crystal & space group & method & result \\
\hline
YCo$_{4}$Sb$_{2}$ (yttrium cobalt antimonide) & P4$_{2}$/mnm, tetragonal & r²SCAN & ⟨V$_{Bader}$⟩(Y) 15.4 Å3; ⟨V$_{Bader}$⟩(Co) 13.1 Å3; ⟨V$_{Bader}$⟩(Sb) 24.2 Å3 \\
Cu$_{2}$GaSe$_{3}$ (copper gallium selenide) & Imm2, orthorhombic & r²SCAN & ⟨V$_{Bader}$⟩(Cu) 14.7 Å3; ⟨V$_{Bader}$⟩(Ga) 14.8 Å3; ⟨V$_{Bader}$⟩(Se) 27.8 Å3 \\
Na3Mg2SbSe6 & C2/m & r²SCAN & ⟨V$_{Bader}$⟩(Na) 9.7 Å3; ⟨V$_{Bader}$⟩(Mg) 6.2 Å3; ⟨V$_{Bader}$⟩(Sb) 17.6 Å3; ⟨V$_{Bader}$⟩(Se) 36.8 Å3 \\
Y5Ge2Bi2 & Cmce & r2SCAN+rVV10 & ⟨V$_{Bader}$⟩(Y) 17.6 Å3; ⟨V$_{Bader}$⟩(Ge) 33.2 Å3; ⟨V$_{Bader}$⟩(Bi) 44.6 Å3 \\